First-principles data

LaAs2 (P21/c) / r2SCAN+rVV10 / cV(298 K) 0.249 J/g·K
CaV2O6 (C2/m) / DFT-r2SCAN / cV(298 K) 0.686 J/g·K